First-principles data

LiBaBi (No. 187) was studied in PET-MAD-S 1.6 (machine-learned potential), where its cell volume V equals 101.5 Å³ and its number of atoms in the cell equals 3.
Within r2SCAN meta-GGA, Ga2AlSbAs2 (No. 156) is found to have a unit-cell volume of 149.7 Å³ and a number of atoms in the cell of 6.
CdHgSeTe (No. 160) was studied in WC, where its unit cell volume (hexagonal axes) equals 385.8 Å³ and its number of formula units Z equals 3.
VCr2 (No. 139) was studied in r2SCAN meta-GGA, where its volume of the conventional unit cell (6 atoms) equals 70.84 Å³.
Within r2SCAN meta-GGA, RbCd4As3 (R-3m) is found to have a cell volume (hexagonal axes, 24 atoms) of 656.2 Å³.
Hf2ZrC2F2 (No. 166) was studied in r2SCAN meta-GGA, where its volume of the unit cell (hexagonal axes, 21 atoms) equals 275.5 Å³ and its volume per atom equals 13.12 Å³.
Within MACE-MPA-0+D3(BJ) (machine-learned potential), Cu2B2SSe3 (No. 1) is found to have a volume of the unit cell (16 atoms) of 259.0 Å³.
Ba2Ru2Ga5 (No. 123) was studied in r2SCAN meta-GGA, where its conventional cell volume equals 235.1 Å³, its number of formula units Z equals 1 and its volume per atom equals 26.12 Å³.
In3GaAs2Sb2 (No. 8) was studied in DFT (PBEsol), where its unit cell volume equals 474.9 Å³ and its number of formula units Z equals 2.
HfZrS4 (C2/m) was studied in rev-vdW-DF2, where its unit-cell volume equals 266.0 Å³ and its number of formula units Z equals 2.
Within r2SCAN meta-GGA, Y4RuNi3 (No. 139) is found to have a unit cell volume of 615.8 Å³ and a number of formula units Z of 4.
Al5PAs2Sb2 (No. 160) was studied in DFT (PBEsol), where its unit cell volume (hexagonal axes, 30 atoms) equals 745.3 Å³ and its volume per atom equals 24.84 Å³.
Co4In13 (C2/m) was studied in r2SCAN meta-GGA, where its cell volume equals 2137 Å³ and its number of formula units Z equals 6.
La3ScBr3 (No. 221) was studied in DFT (PBE), where its unit cell volume equals 242.1 Å³, its number of atoms in the cell equals 7 and its volume per atom equals 34.59 Å³.
WCoRh7 (No. 42) was studied in MACE-MPA-0 (machine-learned potential), where its unit cell volume (Z = 4) equals 507.0 Å³.
Within DFT (PBEsol), InGa3Al4N8 (P3m1) is found to have a unit cell volume (16 atoms) of 182.3 Å³.
Bi11MnF36 (No. 5) was studied in r2SCAN0, where its unit-cell volume equals 1227 Å³ and its number of formula units Z equals 2.
La27As22Te7 (No. 12) was studied in r2SCAN+rVV10, where its unit-cell volume equals 3515 Å³ and its number of atoms in the cell equals 112.
AgLuS2 (No. 109) was studied in r2SCAN meta-GGA, where its volume of the conventional unit cell equals 336.6 Å³, its number of formula units Z equals 4 and its volume per atom equals 21.04 Å³.
Within WC, NaS (No. 221) is found to have a unit cell volume (2 atoms) of 38.39 Å³.
Hf4C2SbTe (No. 187) was studied in PET-OMat-S (machine-learned potential), where its unit cell volume equals 140.9 Å³, its number of atoms in the cell equals 8 and its volume per atom equals 17.62 Å³.
Ga3AlP2As2 (No. 6) was studied in PET-OMat-S (machine-learned potential), where its unit cell volume equals 177.8 Å³ and its number of formula units Z equals 1.
TbNiAl (No. 189) was studied in r2SCAN meta-GGA, where its unit-cell volume equals 161.9 Å³ and its number of atoms in the cell equals 9.
Cs2Rb2KNa3S4 (No. 42) was studied in DFT-LDA, where its cell volume V (48 atoms) equals 1354 Å³ and its volume per atom equals 28.21 Å³.